DFT results

## monoclinic InSiSe₃ [C2/m, monoclinic], phosphorus-on-selenium substitution (PSe), Wyckoff position 4i (0.31, 0, 0.39), at the chemical potential limit that most favours the defect
r²SCAN+rVV10 with HSE06 band edges results
remark: further charges may be stable
defect formation energy ΔH_D,q (q = +1, E_F = E_V): 0.87 eV
defect formation energy ΔH_D,q (q = -1, E_F = E_V): 1.08 eV

## 3R-MoSeS, vacancy on the selenium sublattice (VSe), in the growth environment that most promotes this defect
r²SCAN+rVV10 with HSE06 band edges results
defect formation energy ΔH_D,q (q = 0, E_F = E_V): 1.53 eV
defect formation energy ΔH_D,q (q = -1, E_F = E_V): 2.29 eV
defect formation energy ΔH_D,q (q = -2, E_F = E_V): 3.52 eV
defect formation energy ΔH_D,q (q = -3, E_F = E_V): 5.41 eV